Formula  Space group  Theory  Result
CaZnGeO4  Cmcm  r2SCAN  unit cell volume 358.1 Å³; number of atoms in the cell 28
YAB (YAB)  R32  PBEsol  unit cell volume (hexagonal axes, 60 atoms) 540.0 Å³; volume per atom 9.000 Å³
MgAg2Cu  I4/mmm  r2SCAN  unit cell volume (Z = 2) 127.8 Å³; volume per atom 15.97 Å³
Si4CGe3  P-4m2  r2SCAN  unit cell volume 144.8 Å³; number of formula units Z 1; volume per atom 18.11 Å³